Computed values

Crystal & Symmetry & System & Theory & Remark & Result \\
\hline
KLuO$_{2}$ & P6$_{3}$/mmc, No. 194 & at 10 GPa & hybrid DFT (HSE06) & - & bulk modulus 132 GPa \\
NaErS$_{2}$ & R$\bar{3}$m, No. 166 & sodium self-interstitial & hybrid DFT (HSE06) & 4f levels left out & E(+/0) - E$_{VBM}$ 3.20 eV; E$_{CBM}$ - E(+/0) 0.05 eV \\
RhPd$_{7}$ & Fm$\bar{3}$m, No. 225 & manganese replacing rhodium, 1 in 4 & DFT (PBEsol) & - & lattice parameter a 7.730 angstrom; mean dopant–neighbour distance over the 12 closest atoms 2.723 angstrom; relative change in volume per atom 0.122 % \\
Fe$_{2}$(PO$_{4}$)$_{3}$ & R$\bar{3}$c, No. 167 & - & hybrid DFT (HSE06) & - & calculated minimum vertical gap between the valence and conduction bands 0.39 eV \\
Sr8Bi5Se & I-4 & - & r2SCAN+rVV10 & - & formation energy from the elements -1.3 eV atom⁻¹ \\
FeNb3(PO4)6 & R3 & - & hybrid DFT (HSE06) & - & max abs(m) in Fe atomic spheres 4.14 μB \\
SrIrGa$_{6}$ & P4/mmm, No. 123 & - & PBEsol+SOC & - & electron–phonon mass-enhancement parameter λ 0.52; proportion of the total e-ph coupling strength λ carried by the three lowest-lying branches 32 %; superconducting transition temperature 0.92 K; anisotropic T$_{c}$ 0.91 K; T$_{c}$^McMillan 1.1 K; superconducting transition temperature from the Allen–Dynes formula 1.1 K \\
cesium niobate & R3m, No. 160 & - & DFT (PBEsol) & - & total (electronic + ionic) dielectric constant 13 \\